First-principles data

PET-OMat-S (machine-learned potential) run on V4Mo3 (#139) finished: unit cell volume (14 atoms) = 201.4 Å³, volume per atom = 14.38 Å³